Computed values

When Ga1 In1 N6 Y4 (C2/m, #12) is calculated with GGA-PBEsol, the hole effective mass mh* harmonically averaged over directions is 0.548 mₑ.
We ran DFT-LDA on BaSc2HfO6 (R3) (remark: doubtful) and found that its hole effective mass mh* harmonically averaged over directions is 3.013 mₑ.
When C10H12N2O8Se2 (P-1, #2) (on the lattice of C10H12N2O8S2) is calculated with r²SCAN+D3(BJ) (remark: doubtful), the hole effective mass mh* harmonically averaged over directions is 6.509 mₑ.
We ran r²SCAN on As1 Cd2 P1 Sb2 Si2 (C2, #5) and found that its hole effective mass mh* harmonically averaged over directions is 0.142 mₑ, its highest Gamma-point phonon wavenumber of the calculated cell is 425.7 cm^-1 and its mixing enthalpy with respect to C2 Cd2Si2PAs3 and C2 Cd2Si2PSb3 is 24.09 meV atom⁻¹.
When Cd2Zn3Se5 (I-4m2) (+1.2% biaxial strain in the (001) plane) is calculated with r²SCAN, the hole effective mass mh* harmonically averaged over directions is 0.274 mₑ, the strain energy is 1.382 meV atom⁻¹ and the direction-averaged in-plane stress σip (positive for tension) is 0.727 GPa.
When Cd3 Mg1 S2 Te2 (Pm, #6) is calculated with r²SCAN, the hole effective mass mh* harmonically averaged over directions is 0.345 mₑ.
We ran r²SCAN+D3(BJ) on InGa7Se5S3 (P3m1) (-1.5% biaxial strain in the (0001) plane) and found that its hole effective mass mh* harmonically averaged over directions is 0.440 mₑ, its strain energy is 4.559 meV atom⁻¹ and its direction-averaged in-plane stress σip (positive for tension) is -1.997 GPa.
We ran GGA-PBEsol on O5 Sb1 Sr1 V1 (P-1, #2) (-3% biaxial strain in the (100) plane) and found that its hole effective mass mh* harmonically averaged over directions is 1.680 mₑ, its strain energy is 8.137 meV atom⁻¹ and its direction-averaged in-plane stress σip (positive for tension) is -2.758 GPa.
We ran HLE17 on Ba1 I1 Na1 O6 Sr1 (F-43m, #216) (remark: doubtful) and found that its hole effective mass mh* harmonically averaged over directions is 2.075 mₑ.
We ran TASK on Cs3SO4H (P-43m) (+2% uniaxial strain along [111], other dimensions held) and found that its hole effective mass mh* harmonically averaged over directions is 0.728 mₑ.
When defect chalcopyrite ZnAl2Te4 (on the lattice of CdAl2Te4) is calculated with GGA-PBEsol, the hole effective mass mh* harmonically averaged over directions is 0.305 mₑ.
We ran DFT-LDA on Ag1 S2 Sc1 (P-3m1, #164) and found that its hole effective mass mh* harmonically averaged over directions is 0.297 mₑ, its isotropic shear modulus μ (Hill approximation) is 28.51 GPa, its Young's modulus (Voigt–Reuss–Hill average) is 77.80 GPa, its second-order elastic constant C11 is 147.4 GPa and its second-order elastic constant C12 is 65.63 GPa.
When Ga1 Li1 Pd1 Ti1 (F-43m, #216) is calculated with WC, the hole effective mass mh* harmonically averaged over directions is 1.034 mₑ.
When HfVI6 (P-31m) is calculated with v2-sregTM (remark: not the ground state), the hole effective mass mh* harmonically averaged over directions is 1.349 mₑ and the largest single-site spin moment (m_max) is 2.460 μ_B.
We ran GAM on Li2 O4 Sb1 Tl1 (I-42m, #121) (remark: doubtful) and found that its hole effective mass mh* harmonically averaged over directions is 1.956 mₑ.
We ran PBEsol+D3 on Ga2 In1 Te3 (Cm, #8) and found that its hole effective mass mh* harmonically averaged over directions is 0.274 mₑ.